Computed values

orthorhombic TiPd2Cu (Pmmn)
functional: DFT (r2SCAN)
unit cell volume (Z = 2): 112.9 Å³

orthorhombic YNp2 (Cmmm)
functional: DFT (r2SCAN)
unit cell volume: 167.9 Å³
number of atoms in the cell: 6

rhombohedral Pt2NiSi4 (R-3m)
functional: SevenNet-0 (machine-learned potential)
unit cell volume (hexagonal axes, Z = 3): 316.0 Å³
volume per atom: 15.05 Å³

hexagonal CsMgI3 (P63/mmc)
functional: DFT (r2SCAN)
unit cell volume (Z = 2): 419.8 Å³
volume per atom: 41.98 Å³